{"formula": "Al1 Sc1 Ti1 Zr1", "sg": "No. 129", "xc": "r2SCAN+SOC", "V/N [Å^3/atom]": 19.7}
{"formula": "Be3 Si1 W2", "sg": "No. 194", "xc": "DFT (r2SCAN)", "modulus of elasticity in shear [GPa]": 171, "Young modulus [GPa]": 415}